Computed values

Within r2SCAN+rVV10, a film of tetragonal SnO2(110) on monoclinic HgCdO2(100) is found to have a work of separation per unit area of 0.968 J/m², a closest atomic contact across the interface of 2.10 Å and an interface dipole potential of 0.720 eV.

Al2NiFe (Fm-3m) was studied in DFT-r2SCAN, where its maximum magnetic moment on an individual atom equals 1.50 μB, its magnetisation μ0M equals 0.00 T, its magnitude of the spin polarisation P at the Fermi energy equals 0.00 % and its energy of the lowest non-ferromagnetic order relative to the ferromagnetic state equals -107 meV per magnetic atom.

The (0001) surface of Ce5AgSn3 (P63/mcm) (ending in half a plane of Ce2Ag over Ce3Sn3) was studied in DFT-r2SCAN, where its surface energy per unit area equals 0.8 J/m².

Within r2SCAN+U+rVV10, Co2CdKCl8 (P-1) is found to have a chlorine 3p occupation number per atom of 5.6 and a centroid of the occupied Cl 3p PDOS (E_VBM = 0) of -1.88 eV.